Computed values

crystal & space group & system & method & remark & result \\
\hline
TaMoSb & P4/nmm & - & r2SCAN meta-GGA & - & net spin moment 0.00 μB/atom \\
Hf2MnCu & P4/mmm & - & r2SCAN meta-GGA & - & hafnium site moment -0.36 μB; manganese site moment 3.31 μB; copper site moment -0.04 μB \\
InGa4Sb5 & Imm2 & - & DFT (PBEsol) & - & volume per atom 29.7 Å³/atom \\
LaZn (110)/MoP (10-11) interface & - & - & r2SCAN+rVV10 & - & W_sep 3.01 J/m2; d_min (film–substrate) 2.52 Å; Φ(LaZn) − Φ(MoP) -1.22 eV \\
BaAl4O7 & Pnma & K on Ba's site & r2SCAN with HSE06 band edges & further charges may be stable & charge-state transition level (0/-) referenced to the VBM 1.59 eV; charge-state transition level (0/-) under the CBM 4.44 eV \\
KPbPdF6 & Imma & - & r2SCAN shifted to the HSE06 gap & - & refractive index n along [100] at λ = 589 nm 1.71; refractive index for 589 nm light polarised parallel to the b-axis 1.92; refractive index n_c at 589 nm 1.72 \\
BaVMo2O8 & P-3m1 & - & HSE06 hybrid DFT & - & calculated band gap E_g 1.74 eV \\
Li2In2SiS6 & Cc & - & r2SCAN meta-GGA & - & average QTAIM atomic volume of Li 4.0 Å^3; average QTAIM atomic volume of In 17.9 Å^3; average QTAIM atomic volume of Si 5.3 Å^3; average QTAIM atomic volume of S 32.8 Å^3 \\
Zr6GaBi & Pm-3 & - & r2SCAN meta-GGA & - & Zr 4d PDOS per atom integrated over occupied states 3.1; DOS-weighted average of E − E_F over occupied Zr 4d states -1.49 eV; Ga 4s PDOS per atom integrated over occupied states 1.2; DOS-weighted average of E − E_F over occupied Ga 4s states -6.68 eV; Ga 4p PDOS per atom integrated over occupied states 2.6; DOS-weighted average of E − E_F over occupied Ga 4p states -2.17 eV \\
TlSmSiSe4 & P21/m & - & r2SCAN+rVV10 & 4f levels left out & E_hull 0.0 meV/atom; theoretical density 6.06 g cm⁻³; ΔH_f (incl. SOC) -1.141 eV atom⁻¹ \\
CuNbF6 & R-3 & - & r2SCAN meta-GGA & - & conduction-band effective mass 8.00 mₑ \\
Eu2H3Br & P-3m1 & - & r2SCAN meta-GGA & - & average self-force constant of Eu 92 N/m; average self-force constant of H 44 N/m; average self-force constant of Br 47 N/m \\
CaCr2O7 & P21 & - & r2SCAN shifted to the HSE06 gap & - & absorption threshold for vertical transitions at α = 1 μm⁻¹ 3.75 eV; calculated energy difference ΔE (absorption onset minus band gap) 0.03 eV; absorption threshold for vertical transitions at α = 10 μm⁻¹ 4.21 eV; direct optical absorption coefficient α at λ = 589 nm 0.00 per μm; photovoltaic efficiency limit of a 0.5 μm film from direct optical transitions 0.4 % \\
Ba3Sn2SbO9(0001) slab & P-3m1 & - & r2SCAN meta-GGA & - & surface energy σ 0.70 J/m2 \\
CaGa4O7 & C2/c & Rh substituting for Ga (site 2 of 2), 1 in 8 & HISS & doubtful & calculated largest eigenvalue gap in the neighborhood of the Fermi level 3.455 eV \\
ScHf2N3 & P-3m1 & - & r2SCAN meta-GGA & - & elastic constant C11 497 GPa; elastic constant C12 130 GPa; elastic constant C13 145 GPa; elastic constant C33 473 GPa; elastic constant C44 195 GPa; elastic constant C14 23.8 GPa \\
Ru2Si (001)/Ca3WO6 (001) interface, lattice match 2 & - & - & r2SCAN+rVV10 & this method failed a lab check: work of separation & W_sep 1.49 J/m2 \\
CuAu-I ordered InGaAs2 & P-4m2 & Si_Ga–H_i pair, atomically ordered alloy & HSE06 hybrid DFT & - & magnetic moment (q = 0) 0 μB \\
PtTl2F6 & P-3m1 & - & HSE06 hybrid DFT & - & photon energy at which the absorption coefficient reaches 10 μm⁻¹ 4.066 eV; reflectance R at λ = 589 nm 9.663 %; refractive index at a wavelength of 589 nm 1.902; extinction coefficient k at 589 nm 0.000; refractive index at a wavelength of 193 nm 2.226; extinction coefficient k at 193 nm 0.057 \\
Ti3Nb2Mo & P21/m & (101) surface & r2SCAN meta-GGA & - & surface energy σ 2.16 J/m2 \\
WCo2Ni & I4/mmm & - & r2SCAN meta-GGA & - & EFG V_zz (W) 2.90 ×10²¹ V/m²; EFG asymmetry parameter η at the W site 0.00; EFG V_zz (Co) 0.60 ×10²¹ V/m²; EFG asymmetry parameter η at the Co site 0.00; Co quadrupolar coupling constant C_Q (absolute value) 6.08 MHz; maximum cobalt nuclear quadrupole resonance (NQR) frequency 1.30 MHz \\
GaAl5P4As2 & Cm & - & DFT (PBEsol) & - & directional harmonic mean hole mass ⟨1/m_h*⟩⁻¹ 0.342 mₑ \\
Tb2TiO5 & Pnma & at 300 K & r2SCAN meta-GGA & - & third- to second-order force ratio F_3/F_2 in percent at classical thermal displacements 14; percent of heat-carrying phonon scattering due to four-phonon processes 3; percentage contribution of tunneling to thermal conductivity 7 \\
NiSc2TiO6 & R3 & - & r2SCAN+U & - & Ni 3d PDOS per atom integrated over occupied states 8.2; Ni 3d-band center vs. VBM (occupied states) -2.35 eV; Sc 3d PDOS per atom integrated over occupied states 1.2; Sc 3d-band center vs. VBM (occupied states) -2.79 eV; Ti 3d PDOS per atom integrated over occupied states 1.9; Ti 3d-band center vs. VBM (occupied states) -3.12 eV \\